AlAu3Cu4 [No. 71] | DFT-r2SCAN | principal plasma energy ratio ħω_p,mid/ħω_p,max 0.93 | solar absorptivity of a planar surface 23 % | light transmittance τv of a layer of thickness 10 nm under daylight illumination 44 % | negative of the ratio of the real to the imaginary part of the permittivity at 633 nm 1.96 | reflectance (633 nm) 79 % | difference in %R between polarizations (λ = 633 nm) 4 points
CaLa2Sb2 [P4/mbm] | r2SCAN+rVV10 | principal plasma energy ratio ħω_p,mid/ħω_p,max 1 | solar absorptivity of a planar surface 60 % | light transmittance τv of a layer of thickness 200 nm under daylight illumination 0.00 % | negative of the ratio of the real to the imaginary part of the permittivity at 555 nm 0.00 | reflectance (555 nm) 36 % | difference in %R between polarizations (λ = 555 nm) 3 points
DyCu2P2 [P-3m1] | DFT-r2SCAN | principal plasma energy ratio ħω_p,mid/ħω_p,max 1 | solar absorptivity of a planar surface 53 % | light transmittance τv of a layer of thickness 10 nm under daylight illumination 50 % | negative of the ratio of the real to the imaginary part of the permittivity at 633 nm 0.00 | reflectance (633 nm) 31 % | difference in %R between polarizations (λ = 633 nm) 4 points
NdPrSb [No. 139] | DFT-r2SCAN | principal plasma energy ratio ħω_p,mid/ħω_p,max 1 | solar absorptivity of a planar surface 53 % | light transmittance τv of a layer of thickness 200 nm under daylight illumination 0.00 % | negative of the ratio of the real to the imaginary part of the permittivity at 555 nm 0.00 | reflectance (555 nm) 42 % | difference in %R between polarizations (λ = 555 nm) 5 points
C15 Laves phase BaPd2 | DFT-r2SCAN | principal plasma energy ratio ħω_p,mid/ħω_p,max 1 | solar absorptivity of a planar surface 51 % | light transmittance τv of a layer of thickness 10 nm under daylight illumination 23 % | negative of the ratio of the real to the imaginary part of the permittivity at 633 nm 0.00 | reflectance (633 nm) 54 % | difference in %R between polarizations (λ = 633 nm) 0 points